DFT results

r2SCAN+rVV10 with HSE06 band edges run on MgHgSn₂As₄ [I-4], Sn vacancy (V_Sn), site 2d at 0 0.5 0.75 finished: 0–0 transition energy for electron capture starting from charge state +2 = 0.26 eV, E_rel (e⁻ capture at q = +2) = 0.50 eV, average phonon energy for electron capture in charge state +2 = 13 meV, lower bound on the electron–phonon coupling strength (Huang–Rhys S) for electron capture at defect charge +2 = 39.6, classical activation energy for non-radiative electron capture by a centre of charge +2 = 0.03 eV
r2SCAN+SOC run on CaB2O(OH)6·2H2O [P-1] finished: r2SCAN-calculated gap including spin-orbit effects = 6.00 eV
r2SCAN meta-GGA run on YIrIn₂ [Cmcm] finished: plasma frequency ωp = 4.32 eV, √⟨v_F²⟩ = 5.30 ×10⁵ m/s, product of resistivity and mean free path = 14.8 ×10⁻¹⁶ Ω m², lowest Drude plasma frequency = 3.85 eV, max. plasma freq. = 4.69 eV, product of resistivity and electron mean free path along the most favourable axis = 12.5 ×10⁻¹⁶ Ω m²
HSE06 hybrid DFT run on a-SiN (atomic ratio Si:N = 42.9:57.1), Si on the N site (Si_N), mean over sites (remark: this method failed its lab check in oxides; a learned potential made the glass) finished: U_eff = E(q+1) + E(q−1) − 2E(q) at q = +1 = 2.07 eV, U_eff = E(q+1) + E(q−1) − 2E(q) at q = 0 = -0.47 eV
r2SCAN+U and HSE06 run on La2CuFeO6 [R-3] finished: static dielectric constant = 32.3
r2SCAN meta-GGA run on MgTiSiO₅ [Cc], at 600 K finished: percentage ratio of third-order to harmonic forces under classical thermal sampling = 19, percentage contribution of four-phonon processes to the scattering of heat-carrying phonons = 16, wave-like tunneling share of κL in percent = 47
r2SCAN+SOC run on ordered Hg₀.₅Cd₀.₅Cl [R-3m] finished: hole-band spin splitting = 0.00 meV, spin-splitting parameter α of the valence band = 0.00 eV Å, CB spin splitting = 0.00 meV, k-linear conduction-band spin-splitting coefficient = 0.00 eV Å
HSE06+SOC run on BaGa(BO₃)F₂ [P6₃/m], electrons finished: peak relaxation-time-normalized power factor at 300 K = 2.9 ×10¹⁰ W/(m K² s), peak relaxation-time-normalized power factor at 600 K = 7.9 ×10¹⁰ W/(m K² s), peak relaxation-time-normalized power factor at 900 K = 15 ×10¹⁰ W/(m K² s)
rVV10 run on TeSe₃O₈ [Pm] finished: directionally averaged hole effective mass (harmonic mean) = 2.276 m_e, largest normal-mode wavenumber at the simulation cell's Brillouin-zone center = 852.9 1/cm
r2SCAN+U run on SmMn(SeO₃)₂Cl [P-1] finished: O a-axis RMS displacement at 298 K = 0.113 Å, root mean square displacement (RMSD) of O along the crystallographic b axis at 298 K = 0.111 Å, rms vibrational amplitude of oxygen in the c direction at 298 K = 0.114 Å
DFT (PBEsol) run on YAgCuCd [F-43m] finished: lowest Γ-point phonon frequency excluding acoustic modes (imaginary reported as negative) = 86.05 1/cm, reflectance R at λ = 589 nm = 63.84 %, optical constant n at 589 nm = 1.073, optical extinction coefficient at a wavelength of 589 nm = 2.751, optical constant n at 193 nm = 0.909, optical extinction coefficient at a wavelength of 193 nm = 1.964
r2SCAN+rVV10 with HSE06 band edges run on I4/m Ba2CaWO6(112) on Pm-3m BaSnO3(110), fit 3 finished: valence band discontinuity ΔEv (positive if higher in the film) = -0.109 eV, conduction band discontinuity ΔEc (positive if higher in the film) = 1.55 eV
HSE06+SOC run on chalcopyrite CdSiSb₂, electrons finished: thermopower S with 1e+18 carriers/cm³ at 600 K = -405 uV/K, thermopower S with 1e+19 carriers/cm³ at 600 K = -268 uV/K, thermopower S with 1e+20 carriers/cm³ at 600 K = -167 uV/K, thermopower S with 1e+21 carriers/cm³ at 600 K = -71 uV/K
r2SCAN+rVV10 shifted to the HSE06 gap run on C₈H₁₇N₅O₅Zn [C2] finished: refractive index at 589 nm at 20° to the c axis = 1.56, refractive index for 589 nm light polarised parallel to the b-axis = 1.65, index of refraction at 589 nm along a principal axis tilted 19° from a = 1.67
GW (G0W0 from r2SCAN) run on Al₂CS [P-4m2], at 1.5 GPa finished: calculated band-gap energy = 1.44 eV
DFT (PBEsol) run on Rb2NiCl5 [I4mm], (100) surface, 14.1 Å film finished: net spin moment = 0.12 μB/atom
r2SCAN+rVV10 run on film of monoclinic TaSe₃ (001) on tetragonal Sr₂TiO₄ (110) (remark: this method failed a lab check: work of separation) finished: separation work = 0.57 J/m²
r2SCAN+rVV10 shifted to the HSE06 gap run on W3Se2S4 [P3m1] finished: zero-frequency electronic refractive index = 3.32, ion-clamped dielectric constant = 11.0, optical constant n at 589 nm = 4.13, optical birefringence (λ → ∞) = 0.719, 589 nm birefringence = 1.565, photon energy at which the direct absorption coefficient reaches 1 μm⁻¹ = 2.05 eV
r2SCAN meta-GGA run on SrNiSn₂Ge [I4mm] finished: shear modulus μ = 36.9 GPa, Young's modulus of elasticity = 94.3 GPa, ν = 0.28, D_calc = 6.71 g/cm³, inverse volume compressibility = 70.2 GPa, universal anisotropy factor AU = 0.01
HSE06+SOC run on InAlN (In content 6.25%)/AlGaN (Al content 87.5%) heterostructure, pseudomorphic on AlN(0001) (remark: this method failed a lab check: barrier for holes) finished: valence band discontinuity ΔEv (positive if higher in the first layer) = 0.136 eV
r2SCAN meta-GGA run on Na₃Hg₂ [P4₂/mnm] finished: Re(ε) at 633 nm = -9.8, ε″(633 nm) = 5.7
r2SCAN+SOC run on MoSn₃S₄Te₄ [Cm] finished: N(E) within ~0.4 eV of EF = 0.463 states/eV per atom
r2SCAN+rVV10 with HSE06 band edges run on fcc Ag (110)/cubic CdS (110) (remark: this method failed a lab check: a barrier's change between two metals on one substrate) finished: electron injection barrier = 0.550 eV, hole injection barrier = 1.56 eV; vs measured: Ag on CdS: Schottky barrier for electrons 0.56 eV (300 K, vacuum cleaved, photoresponse)
r2SCAN+rVV10 run on ordered SrTe₀.₂Se₀.₈ [I4/m] finished: bulk modulus divided by modulus of rigidity = 1.53, vl = 4.23 km s⁻¹, sound velocity vT (shear mode) = 2.50 km s⁻¹, mean sound velocity vm = 2.77 km s⁻¹, Debye temperature θD = 261 K, glass limit of κ_lat = 0.51 W/m-K
r2SCAN+SOC run on famatinite Cu3SbS4 [I-42m] (remark: The undoped crystal's own electrons and holes change the coefficient by 10 μV/K or more up to 10²¹ per cm³ at 300 K, up to 10²¹ at 600 K and up to 10²¹ at 900 K, and the second set's often at heavier doping and lower temperature too. Those values hang on the overlap, and on giving electrons and holes the same relaxation time. r2SCAN can close a real gap. HSE06 gives these bands a gap of 0.43 eV) finished: intrinsic carrier conc. (T = 300 K) = 2.1e+20 cm^-3, intrinsic carrier conc. (T = 600 K) = 3e+20 cm^-3, intrinsic carrier conc. (T = 900 K) = 4.3e+20 cm^-3
r2SCAN meta-GGA run on ScPd₈In₂ [C2/m] finished: magnitude of CQ(In) = 84.7 MHz, highest ν_NQR(In) = 14.0 MHz
HSE06 hybrid DFT run on ZnBe₂S₃ [Fdd2], Zn vacancy (V_Zn) finished: acceptor ionization energy (0/-) = 1.04 eV, (0/-) thermodynamic transition level below the conduction band edge = 3.06 eV, (-/2-) thermodynamic transition level above the valence band edge = 1.26 eV, (-/2-) thermodynamic transition level below the conduction band edge = 2.84 eV
HSE06+D3(BJ) run on TaSn₂Pt₂Se₁₀ [P-3m1] finished: calculated band-gap energy = 0.00 eV
r2SCAN meta-GGA run on Mn₃Pd₂₀P₆ [Fm-3m] finished: first-neighbor distance r(Pd–P) = 2.34 Å, first-neighbor distance r(Mn–Pd) = 2.74 Å
r2SCAN+rVV10 run on Fe5Al6 [Immm] finished: calculated band-gap energy = 0.00 eV
r2SCAN+rVV10 shifted to the HSE06 gap run on SrMg₅Br₁₂ [C2/m] finished: photon energy at which the direct absorption coefficient reaches 1 μm⁻¹ = 5.52 eV, calculated excess of the optical onset over the energy gap = 0.13 eV, photon energy at which the direct absorption coefficient reaches 10 μm⁻¹ = 6.40 eV, linear absorption coefficient (direct transitions, 589 nm) = 0.00 per μm, ideal solar cell efficiency η (thickness L = 0.5 μm, direct absorption) = 0.0 %
PET-OMat-S+D3(BJ) (machine-learned potential) run on MgZn₄S₃Te₂ [Imm2], on the lattice of CdZn4S3Te2 finished: lowest Γ-point phonon frequency excluding acoustic modes (imaginary reported as negative) = 36.96 1/cm